DFT results

[LDA] SiGe9 (space group I-4m2): cell volume V = 431.6 Å³, number of formula units Z = 2
[r²SCAN+D3(BJ)] Hf3Se2 (space group I4/mmm): cell volume V (Z = 2) = 210.4 Å³
[r2SCAN] V3O7 (space group P1): cell volume V = 251.4 Å³, number of formula units Z = 2, volume per atom = 12.57 Å³
[HISS] Ti2ZnN (space group Cmcm): cell volume V (Z = 4) = 198.6 Å³
[PBE] ThFeSi (space group I4_1md): cell volume V (Z = 4) = 234.7 Å³, volume per atom = 19.56 Å³
[GFN1-xTB (tight binding)] InAl4P5 (space group R3m): cell volume V (hexagonal axes) = 674.2 Å³, number of formula units Z = 3
[PBEsol] Au3Cu2In (space group Cmmm): cell volume V (Z = 4) = 379.7 Å³
[r²SCAN+rVV10] wulfenite (lead molybdate) (space group I4_1/a): cell volume V (Z = 4) = 352.5 Å³
[B3LYP] cubic thallium cadmium sulfate: cell volume V = 1202 Å³, number of formula units Z = 4
[HSE06] ScMnRuSi2 (space group I-4m2): cell volume V (10 atoms) = 154.5 Å³
[MS2] SiC (space group P-4m2): cell volume V = 84.25 Å³, number of atoms in the cell = 8, volume per atom = 10.53 Å³
[r2SCAN] YAg2In (space group Fm-3m): cell volume V (16 atoms) = 336.0 Å³, volume per atom = 21.00 Å³
[HSE06+D3(BJ)] Ca2ICl3 (space group Cm): cell volume V = 727.1 Å³, number of formula units Z = 4
[r2SCAN] Cu2P7 (space group C2/m): cell volume V (72 atoms) = 1279 Å³, volume per atom = 17.77 Å³
[BLYP] CeMoO4Cl (space group Pc): cell volume V = 475.2 Å³, number of atoms in the cell = 28, volume per atom = 16.97 Å³
[HSE06] garnet-type Sr3Y2Ge3O12: cell volume V (160 atoms) = 2254 Å³
[LAK] PtRhNiAl3 (space group P3m1): cell volume V = 80.92 Å³, number of atoms in the cell = 6
[PBE] LuGaO3 (space group P63/mmc): cell volume V (10 atoms) = 121.4 Å³
[r²SCAN+D3(BJ)] WPtMo2S8 (space group P-6m2): cell volume V = 219.0 Å³, number of atoms in the cell = 12
[r2SCAN] LaNi6Si4 (space group P-6m2): cell volume V = 142.9 Å³, number of atoms in the cell = 11, volume per atom = 12.99 Å³
[r2SCAN] Ba3BSbO3 (space group P6_3/mmc): cell volume V (16 atoms) = 397.0 Å³, volume per atom = 24.81 Å³
[r²SCAN+U] Ca2FeTiO6 (space group P2_1/c): cell volume V = 219.8 Å³, number of atoms in the cell = 20
[MACE-MPA-0 (machine-learned potential)] RuRh (space group Pm-3m): cell volume V (2 atoms) = 29.30 Å³
[PBEsol] alpha-tungsten(VI) oxide (space group P4/nmm): cell volume V = 111.5 Å³, number of formula units Z = 2
[LAK] tantalum (Ta) (space group Im-3m): cell volume V (2 atoms) = 37.93 Å³, volume per atom = 18.97 Å³
[SCAN] RhPt (space group P4/nmm): cell volume V = 56.60 Å³, number of formula units Z = 2
[PET-OMAD-S (machine-learned potential)] Hf3ZrTiN5 (space group Imm2): cell volume V = 221.6 Å³, number of formula units Z = 2, volume per atom = 11.08 Å³
[r2SCAN] NiAgIn (space group Imma): cell volume V = 220.4 Å³, number of atoms in the cell = 12
[r2SCAN] Ag2Cr3TaS8 (space group Pm): cell volume V = 278.3 Å³, number of formula units Z = 1
[r2SCAN] TcFeSi (space group P3m1): cell volume V = 74.16 Å³, number of formula units Z = 2, volume per atom = 12.36 Å³
[PBEsol] HfZrTiN3 (space group Imm2): cell volume V = 130.8 Å³, number of formula units Z = 2
[HSE06] Na2SiMoN4 (space group I-4): cell volume V = 215.8 Å³, number of formula units Z = 2